Simulation summary

Task: estimate the r²SCAN result for NiRhIr2 (I-4m2, No. 119) (remark: metallic, and in good metals electrons carry most of the heat).
Answer: bulk over shear modulus 1.87, longitudinal sound speed 5.51 km/s, transverse sound speed 3.08 km/s, mean sound speed 3.43 km/s, Debye temperature 431 K and minimum lattice thermal conductivity 1.2 W/(m K)

Q: What does r2SCANh give for BaBe2P2 (I4/mmm, No. 139)?
A: The calculated band gap is 0.95 eV.

Task: estimate the r²SCAN result for Mg3NiTi4N8 (R-3m, No. 166).
Answer: shear modulus 164 GPa and Young's modulus 396 GPa

Task: estimate the r2SCAN+rVV10 result for MgPtTe4 (P2/m, No. 10).
Answer: volume 26.5 Å³ per atom

Task: estimate the r²SCAN result for Ca3Ga2Al3 (P63/mmc).
Answer: resistivity times mean free path along worst axis 25.1 ×10⁻¹⁶ Ω m²

Task: estimate the r²SCAN result for YSc3Zn4 (P4/mmm, No. 123).
Answer: density of states within about 0.2 eV of the Fermi level 0.833 states/eV per atom

Task: estimate the r²SCAN result for NiPd4ZnGa2 (P4/mmm, No. 123).
Answer: spin polarisation at Fermi level -15 %

Task: estimate the DD-RSH-CAM result for a F-on-O substitution in scandium(III) selenite (P63/m, No. 176) (on the 12i (0.17, 0.75, 0.58) site).
Answer: transition level above valence band (+1/0) 3.84 eV, transition level below conduction band (+1/0) 4.15 eV, transition level above valence band (0/-1) 5.01 eV and transition level below conduction band (0/-1) 2.99 eV

Q: What does r²SCAN give for Ce2BiCuS5 (Pnma)?
A: The energy above hull is 0.0 meV/atom, the cohesive energy is 4.74 eV/atom, the density is 5.86 g/cm³ and the formation energy with spin-orbit coupling is -1.484 eV/atom.

Task: estimate the MACE-MPA-0 (machine-learned potential) result for NiZnGe (P4/nmm).
Answer: lowest optical phonon at the zone centre (negative if imaginary) 86.38 cm⁻¹

Q: What does r2SCAN + spin-orbit coupling give for valence-band holes in LuIr3B2 (P6/mmm, No. 191) (remark: The undoped crystal's own electrons and holes change the coefficient by 10 μV/K or more up to 10²¹ per cm³ at 300 K, up to 10²¹ at 600 K and up to 10²¹ at 900 K, and the second set's often at heavier doping and lower temperature too. Those values, of which some even have their sign reversed, hang on the overlap, and on giving electrons and holes the same relaxation time. r2SCAN can close a real gap)?
A: The Seebeck coefficient at 900 K (doping 1e+18 per cm³) is -29 μV/K, the Seebeck coefficient at 900 K (doping 1e+19 per cm³) is -29 μV/K, the Seebeck coefficient at 900 K (doping 1e+20 per cm³) is -29 μV/K and the Seebeck coefficient at 900 K (doping 1e+21 per cm³) is -29 μV/K.

Task: estimate the rSCAN result for NaIBr2 (P63/mmc, No. 194) (remark: doubtful: it includes the strain energy of another functional's geometry).
Answer: formation energy -1.05 eV per atom

Task: estimate the RPBE result for Pb2Nb2O3(SeO3)4 (C2/c, No. 15).
Answer: lattice constant a 27.199 Å, lattice constant b 7.414 Å, lattice constant c 8.146 Å and cell angle β 94.40 degrees

Q: What does G0W0+BSE give for SrH2CaO2BrCl (Cm, No. 8)?
A: The binding energy of the lowest direct exciton is 0.669 eV, the energy of the lowest bright exciton is 6.281 eV and the refractive index at 589 nm with excitons is 1.751.

Q: What does r2SCAN+rVV10 give for the ScTaO4(110) [P2/c]/Lu2O3(110) [Ia-3] interface?
A: The work of separation is 2.82 J/m², the shortest distance across is 1.98 Å and the interface dipole is 1.74 eV.

Task: estimate the r2SCAN+rVV10 result for P63/mmc Tl(0001) on P4bm Ba2TiSi2O8(110).
Answer: shortest distance across 2.44 Å

Task: estimate the r2SCAN+U result for Ca3Co2O6 (C2/c, No. 15).
Answer: mean Bader charge (Ca) 1.58 e, mean Bader charge (Co) 1.51 e and mean Bader charge (O) -1.29 e

Q: What does r²SCAN give for FrIrF6 (C2/m)?
A: The mean spins with what they induce (Ir) is 2 μB.

Task: estimate the r²SCAN result for C14 NbMn2 (spin polarization neglected).
Answer: bulk modulus 264 GPa

Q: What does r2SCAN+U give for LuMnF6 (I4/mmm, No. 139)?
A: The volume is 16.7 Å³ per atom.

Q: What does GGA-PBEsol give for AuMg5 (P-62m)?
A: The bulk modulus is 53 GPa.

Q: What does r²SCAN give for Pt2Ge5 (C2/c, No. 15)?
A: The nearest neighbours (Pt–Ge) is 2.50 Å.

Q: What does SCAN+rVV10 give for Nb3W4Mo (P4/mmm, No. 123)?
A: The density of states within about 0.4 eV of the Fermi level is 0.511 states/eV per atom.

Task: estimate the r2SCAN+U result for BaMnSnF6 (P3).
Answer: bulk modulus 50 GPa

Q: What does DFT-LDA give for InAlTe3 (R32) (remark: doubtful: it includes the strain energy of another functional's geometry)?
A: The formation energy is -0.26 eV per atom.

Task: estimate the r²SCAN result for Hf2GaSi (P21/m).
Answer: states at the Fermi level 0.38 per eV per atom

Q: What does r²SCAN give for ZrTi7N8 (Fm-3m, No. 225) (at a temperature of 300 K)?
A: The frequency below which heat is carried (50%) is 140 cm-1 and the frequency below which heat is carried (90%) is 180 cm-1.

Task: estimate the PET-OMat-S (machine-learned potential) result for Cs2ZnGeTe4 (I-42m, No. 121) (keeping the Cs2ZnSnTe4 lattice).
Answer: lowest optical phonon at the zone centre (negative if imaginary) 29.09 cm⁻¹

Task: estimate the r2SCAN+rVV10 result for MnSnSe3 (P21/m, No. 11).
Answer: sizes of spin moments (with spin-orbit coupling, Mn) 4.07 μB

Task: estimate the GGA-PBEsol result for NaAuHPS4 (P1, No. 1).
Answer: hole mass (harmonic mean over directions) 1.390 m_e, shear modulus (Hill average) 4.29 GPa, Young's modulus (Hill average) 11.20 GPa, highest zone-centre vibration of the computed cell 2387 cm⁻¹, Poisson's ratio (Hill average) 0.306 and longitudinal speed of sound in a polycrystal 2.101 km/s

Task: estimate the r²SCAN result for SrGeV2O8 (P-3, No. 147).
Answer: formation energy -2.55 eV per atom

Q: What does HSE12 give for the (001) face of AuHgS (C2/m, No. 12) (film thickness 19.4 Å)?
A: The calculated band gap is 0.00 eV.